Simulation summary

When Sr2MnPd3Sb4 in P-4m2 is calculated with r²SCAN, the volume dependence of the magnetic moment, ∂ln m/∂ln V is 0.39 and the bulk modulus of elasticity is 74.7 GPa.

We ran r²SCAN on Fe7Co in Im-3m and found that its volume dependence of the magnetic moment, ∂ln m/∂ln V is 0.36 and its bulk modulus of elasticity is 205 GPa.

We ran r²SCAN on Ni₆IrCu in P4/mmm, #123 and found that its volume dependence of the magnetic moment, ∂ln m/∂ln V is 0.98 and its bulk modulus of elasticity is 222 GPa.

We ran r²SCAN+U on Ca₂MnCrO₆ in P-1, #2 and found that its volume dependence of the magnetic moment, ∂ln m/∂ln V is 0.55 and its bulk modulus of elasticity is 195 GPa.

When V₅Te₈ in P-3m1, #164 is calculated with r²SCAN+rVV10, the volume dependence of the magnetic moment, ∂ln m/∂ln V is 0.52 and the bulk modulus of elasticity is 49.8 GPa.

We ran r²SCAN on Ti₂FeCo₃ in R-3m, #166 and found that its volume dependence of the magnetic moment, ∂ln m/∂ln V is 1.41 and its bulk modulus of elasticity is 164 GPa.

We ran r²SCAN on Ti6Mn5Ru in Immm and found that its volume dependence of the magnetic moment, ∂ln m/∂ln V is 4.91 and its bulk modulus of elasticity is 80.0 GPa.

When MnCuZnGa in Pmmm is calculated with r²SCAN, the volume dependence of the magnetic moment, ∂ln m/∂ln V is 0.79 and the bulk modulus of elasticity is 109 GPa.

When TiTa₂S₄ in C2/m, #12 is calculated with r²SCAN, the volume dependence of the magnetic moment, ∂ln m/∂ln V is 1.36 and the bulk modulus of elasticity is 109 GPa.

We ran r²SCAN on SrY₂Mg in P4mm, #99 and found that its volume dependence of the magnetic moment, ∂ln m/∂ln V is 0.45 and its bulk modulus of elasticity is 28.9 GPa.

We ran r²SCAN on Y₃MnGa₁₂ in P4/mmm, #123 and found that its volume dependence of the magnetic moment, ∂ln m/∂ln V is 0.55 and its bulk modulus of elasticity is 71.1 GPa.

When ScFeRh₂ in Fm-3m, #225 is calculated with r²SCAN, the volume dependence of the magnetic moment, ∂ln m/∂ln V is 0.36 and the bulk modulus of elasticity is 175 GPa.